Calculated properties

## orthorhombic Rh3BiS6 (space group Pca21)
a learned potential, on a structure that the potential relaxed and DFT didn't results
volume by a learned potential, on a structure that it relaxed and DFT didn't: 17.67 Å³ per atom
formation energy by a learned potential, on a structure that it relaxed and DFT didn't: -0.426 eV per atom
energy above rivals by a learned potential, on a structure that it relaxed and DFT didn't: 97 meV per atom